First-principles data

Compound & Space group & Theory & Result \\
\hline
LaIrSi$_3$ & No. 107 & optB86b-vdW+U & volume of the conventional unit cell 181.5 Å³; number of formula units Z 2 \\
GeC$_7$ & No. 215 & DFT-PBEsol & cell volume 56.60 Å³; number of formula units Z 1 \\
hexagonal Ni$_3$Sn & - & optPBE-vdW & unit cell volume 105.2 Å³; number of formula units Z 2 \\
Fe$_3$Sn$_2$ & No. 62 & DFT-r2SCAN & unit cell volume 323.2 Å³; number of atoms in the cell 20 \\
AgSnSeF & No. 129 & DFT-r2SCAN & cell volume V (Z = 2) 156.1 Å³ \\
Zr$_4$CuAs & No. 97 & DFT-r2SCAN & cell volume (Z = 2) 233.5 Å³ \\
Zr$_2$BS MAX phase & - & DFT-PBEsol & unit cell volume (8 atoms) 127.9 Å³; volume per atom 15.98 Å³ \\
Na2CdF4 & I-42d & DFT-r2SCAN & unit-cell volume (28 atoms) 334.3 Å³; volume per atom 11.94 Å³ \\
Sr$_2$K$_3$TlO$_4$ & No. 8 & MACE-MPA-0+D3(BJ) (machine-learned potential) & volume of the conventional unit cell (Z = 2) 421.6 Å³ \\
Ta$_{24}$Os$_5$Ir$_3$ & No. 204 & DFT-r2SCAN & unit cell volume 1083 Å³; number of formula units Z 2 \\
Rb$_4$Cu$_8$ScGa$_{11}$O$_{24}$ & No. 10 & DFT-r2SCAN & unit cell volume (Z = 1) 565.4 Å³ \\
CsBaCaH$_3$S & No. 129 & HSEsol & volume of the unit cell (Z = 2) 319.1 Å³ \\
Ta3AsTe3 & P63/m & DFT-PBEsol & unit cell volume 323.5 Å³; number of atoms in the cell 14; volume per atom 23.11 Å³ \\
BaMn$_2$Sb$_2$ & No. 139 & DFT-PBE & cell volume 270.8 Å³; number of formula units Z 2; volume per atom 27.08 Å³ \\
RbLiZnS2 & I-4m2 & DFT-r2SCAN & volume of the unit cell (10 atoms) 216.0 Å³ \\
SrCuTeF & No. 129 & DFT (LDA) & cell volume 153.3 Å³; number of formula units Z 2; volume per atom 19.17 Å³ \\
marcasite-type RuP$_2$ & No. 58 & DFT-PBEsol & volume of the conventional unit cell 85.69 Å³; number of atoms in the cell 6 \\
CdZn$_2$Te$_3$ & No. 156 & bond-order (force field) & unit cell volume 176.8 Å³; number of formula units Z 1 \\
Ir4B5 & P63/mmc & DFT-r2SCAN & conventional cell volume (Z = 2) 186.8 Å³ \\
ordered Mo$_{0.5}$W$_{0.5}$C & No. 187 & SevenNet-l3i5 (machine-learned potential) & unit cell volume (8 atoms) 84.32 Å³; volume per atom 10.54 Å³ \\
V$_4$ZnC$_2$As & No. 187 & DFT-PBEsol & conventional cell volume 92.77 Å³; number of atoms in the cell 8 \\
U2Mo3Si4 & P21/c & DFT-r2SCAN & volume of the unit cell 303.7 Å³; number of atoms in the cell 18 \\
HfBi$_2$ & No. 140 & r2SCAN+rVV10 & cell volume V (Z = 4) 310.4 Å³; volume per atom 25.87 Å³ \\
CuGa$_2$AsS$_2$ & No. 119 & PET-MAD-S 1.6 (machine-learned potential) & unit cell volume (Z = 2) 241.2 Å³ \\
Hf$_9$W$_3$CrAs & No. 194 & DFT-PBE & unit cell volume (Z = 2) 559.2 Å³ \\
BaSrTi$_2$O$_6$ & No. 225 & DFT-PBEsol & cell volume V (40 atoms) 486.4 Å³; volume per atom 12.16 Å³ \\
BaAl$_2$(P$_2$O$_7$)$_2$ & No. 2 & DFT-r2SCAN & unit cell volume (21 atoms) 266.1 Å³ \\
GaAlPSb & No. 25 & PET-OMAD-S (machine-learned potential) & volume of the conventional unit cell (4 atoms) 96.94 Å³ \\
ordered Si$_{0.375}$Ge$_{0.625}$ & No. 8 & Tersoff (force field) & unit cell volume (16 atoms) 345.6 Å³ \\
CuCoAl$_2$ & No. 123 & PET-OMat-S (machine-learned potential) & volume of the conventional unit cell 49.49 Å³; number of formula units Z 1; volume per atom 12.37 Å³ \\
Ti$_2$N$_2$S & No. 36 & DFT-PBEsol & cell volume V (20 atoms) 353.5 Å³ \\
FeZr$_3$I$_3$ & No. 11 & r2SCAN+rVV10 & cell volume (14 atoms) 382.9 Å³ \\